* Pt₅Al₂Ge [Pbam, orthorhombic]: r2SCAN plasma frequency 4.19 eV, rms Fermi velocity 4.90 ×10⁵ m/s, resistivity times mean free path 15.4 ×10⁻¹⁶ Ω m², lowest plasma frequency 3.82 eV, highest plasma frequency 4.81 eV, resistivity times mean free path along best axis 12.7 ×10⁻¹⁶ Ω m²